Calculated properties

| crystal | space group | system | functional | result |
|---|---|---|---|---|
| TiNbTe4 | P2/m | - | r2SCAN+rVV10 | average volume of titanium atoms by Bader partitioning 10.9 Å3; average volume of niobium atoms by Bader partitioning 15.5 Å3; average volume of tellurium atoms by Bader partitioning 34.2 Å3 |
| Cu1 K2 Nb1 Se4 | Fddd | at 300 K | r2SCAN+rVV10 | cubic force at classical thermal amplitudes (% of harmonic) 21; percent of heat-carrying phonon scattering due to four-phonon processes 19; wave-like tunneling share of κL in percent 17 |
| Cu2 Ga1 Mn1 Te4 | I-42m | - | r2SCAN+rVV10 | avg. Bader charge (Cu) 0.23 e; avg. Bader charge (Mn) 0.92 e; avg. Bader charge (Ga) 0.68 e; avg. Bader charge (Te) -0.51 e |
| Cu7ZnAl4 | P-1 | - | r2SCAN | shear elastic modulus 46.4 GPa; Young's modulus (Y) 125 GPa; Poisson's ratio 0.35; ρ_calc 6.78 g/cm^3; bulk modulus (K) 138 GPa; elastic anisotropy index Aᵁ 15 |